Calculated properties

Within DFT (r2SCAN), Cu3Ga4La2Pt in #115 is found to have a reflectivity (450 nm) of 50 %, a reflectivity (550 nm) of 56 %, a reflectivity (633 nm) of 62 % and a reflectivity (650 nm) of 62 %.

Within DFT (r2SCAN), YNiPb in Pnma is found to have a plasma energy ħω_p of 3.51 eV, a root mean square (RMS) electron velocity on the Fermi surface of 4.49 ×10⁵ m/s, a ρλ of 18.8 ×10⁻¹⁶ Ω m², an ω_p,min of 3.12 eV, a largest intraband plasma frequency of 4.06 eV and a resistivity–mean free path product along the best axis of 14.0 ×10⁻¹⁶ Ω m².

Within r2SCAN with HSE06 band edges, the Al self-interstitial (Al_i) in aluminum orthovanadate (AlVO4) in #2 (in the growth that favours it most) is found to have a formation energy at the VBM for charge state +3 of -4.84 eV, a formation energy at the VBM for charge state +2 of -3.09 eV, a formation energy at the VBM for charge state +1 of 0.04 eV and a formation energy at the VBM for charge state 0 of 3.54 eV.

2H-LiNbS2 (at 300 K) was studied in DFT (r2SCAN), where its κ_L equals 14 W/m-K, its lattice thermal conductivity κ_l in the absence of isotopic disorder equals 14 W/m-K, its κ_L at 100 nm grain size equals 9.5 W/m-K, its thermal diffusivity α (lattice only) equals 6.1 mm²/s, its constant-volume volumetric heat capacity ρc_v equals 2.25 MJ/(m³ K) and its anharmonic linewidth/frequency (heat-capacity-weighted, %) equals 1.4.

CaPdPtSi2 in #119 was studied in DFT (r2SCAN), where its interband ε_2 averaged over 800–2500 nm equals 35.

A random solid solution of PbTe1−xSx (x = 0.886) in #225 was studied in r2SCAN+rVV10, where its volume per atom equals 27.1 Å3/atom.

B2O3 (01-11) covered by cubic NbN (100) was studied in r2SCAN+rVV10 with HSE06 band edges (remark: this method failed a lab check: a barrier's change between two metals on one substrate), where its φ_Bn equals 2.51 eV and its φ_Bp equals 6.00 eV.

IrLaZn2 in #63 was studied in DFT (r2SCAN) (remark: metallic, and in good metals electrons carry most of the heat), where its bulk/shear modulus ratio equals 3.59, its speed of sound (longitudinal) equals 3.32 km s⁻¹, its sound velocity v_T (shear mode) equals 1.50 km s⁻¹, its average speed of sound equals 1.69 km s⁻¹, its characteristic Debye temperature Θ equals 186 K and its minimal lattice thermal conductivity (k_min) equals 0.48 W/m-K.